Calculations on AgAu$_{2}$Sb [Pmmm, No. 47] with SevenNet-l3i5 (machine-learned potential) (remark: doubtful: it relaxed to a cell whose proportions differ from the given one's by over 8%) yield a conventional cell volume (4 atoms) of 92.07 Å³.
Calculations on CBr$_{4}$ (carbon tetrabromide) [I$\bar{4}$2m, No. 121] with LDA yield a conventional cell volume of 255.5 Å³, a number of atoms in the cell of 10 and a volume per atom of 25.55 Å³.
With PET-OMat-S (machine-learned potential), we obtain for In2GaAl2Sb5 [Imm2] a conventional cell volume (20 atoms) of 650.7 Å³.
With r2SCAN, we obtain for Ba$_{3}$In$_{2}$WO$_{9}$ [P$\bar{3}$m1, No. 164] a conventional cell volume of 216.9 Å³ and a number of formula units Z of 1.